Simulation summary

Formula & Space group & Theory & Real part of the dielectric function at 633 nm & Imaginary part of the relative permittivity at 633 nm \\
\hline
orthorhombic copper palladium selenide (CuPd2Se2) & Ibam & DFT (r2SCAN) & -3.7 & 12 \\